Calculated properties

We ran DFT (r2SCAN) on La2Co2AlC (space group Immm) (remark: without LO-TO splitting) and found that its top zone-centre optical mode is 825 cm-1.
When V3Se2 (space group I4/mmm) is calculated with rVV10 (remark: without LO-TO splitting), the top zone-centre optical mode is 349 cm-1.
When Pb2MgSSe2 (space group Cmc21) is calculated with DFT (r2SCAN) (remark: without LO-TO splitting), the top zone-centre optical mode is 298 cm-1.
We ran DFT (r2SCAN) on Ru3Nb2Si2 (space group R3m) (remark: without LO-TO splitting) and found that its top zone-centre optical mode is 325 cm-1.
We ran PET-OMAD-S+D3(BJ) (machine-learned potential) on Y2MgSe4 (space group R-3m) (remark: without LO-TO splitting) and found that its top zone-centre optical mode is 269 cm-1.
When La2PTe (space group P4/mmm) is calculated with DFT (PBEsol) (remark: without LO-TO splitting), the top zone-centre optical mode is 201 cm-1.
We ran PET-OMAD-S (machine-learned potential) on Sn4HgSe2Te3 (space group R3m) (remark: without LO-TO splitting) and found that its top zone-centre optical mode is 135 cm-1.
When La2ZnN2 (space group I4/mmm) is calculated with DFT (PBEsol) (remark: without LO-TO splitting), the top zone-centre optical mode is 517 cm-1.
We ran DFT (r2SCAN) on ZnCs2Cl2Br2 (space group I4/mmm) (in the Cs2CdCl2Br2 lattice) (remark: without LO-TO splitting) and found that its top zone-centre optical mode is 198 cm-1.
We ran MACE-MPA-0 (machine-learned potential) on W3VHf2 (space group P4/mmm) (remark: without LO-TO splitting) and found that its top zone-centre optical mode is 210 cm-1.
We ran DFT (r2SCAN) on LiTbP4O12 (lithium terbium tetraphosphate) (space group C2/c) (remark: without LO-TO splitting) and found that its top zone-centre optical mode is 1324 cm-1.
When Si4C3Ge (space group I-42m) (at a pressure of 2.5 GPa) is calculated with DFT (r2SCAN) (remark: without LO-TO splitting), the top zone-centre optical mode is 750 cm-1.
We ran DFT (r2SCAN) on Ba2Zn2AsPO (space group Cm) (remark: without LO-TO splitting) and found that its top zone-centre optical mode is 387 cm-1.
We ran DFT (PBEsol) on YCdRbBr5Cl (space group P1) (uniaxial [001] strain of +2%) (remark: without LO-TO splitting) and found that its top zone-centre optical mode is 248 cm-1.
We ran DFT (r2SCAN) on Pd2V (space group Cmcm) (in the VCu2 lattice) (remark: without LO-TO splitting) and found that its top zone-centre optical mode is 326 cm-1.
When YLuV2O8 (space group I-4) (on the lattice of LuInV2O8) is calculated with DFT (PBEsol) (remark: without LO-TO splitting), the top zone-centre optical mode is 848 cm-1.